With r2SCAN, we obtain for the (100) surface of NaPTeO5 (P-1) (ending in TeO2 over O, from the bulk band edges) an E_vac − E_CBM of 2.2 eV.

Calculations on the (0001) surface of corundum-type Mg4Ta2O9 (P-3c1) (ending in Mg over 3 O, from the bulk band edges) with r2SCAN yield an E_vac − E_CBM of 0.9 eV.

With r2SCAN+D3(BJ), we obtain for a SrPtPoO₆(112̄0) slab (#149) (10.8-Å-thick slab) an E_vac − E_CBM of 5.7 eV.

Calculations on the (10-1) surface of YRuO4 (P21/c) (ending in 2 O over O, from the bulk band edges) with HSE06 yield an E_vac − E_CBM of 5.9 eV.